DFT results

| Crystal | Symmetry | System | Theory | Cleavage energy E_cl [J/m^2] |
|---|---|---|---|---|
| Sn4PtS8Se2 | Cm | sheet, 1 layer | optB88-vdW | 0.36 |